Compound	Symmetry	Functional	Result
Mo2N	R-3m	PET-OMat-S (machine-learned potential)	unit cell volume (hexagonal axes) 108.6 Å³; number of atoms in the cell 9
B1 Se2 Ta2	R-3m	rev-vdW-DF2	unit cell volume (hexagonal axes, 15 atoms) 266.2 Å³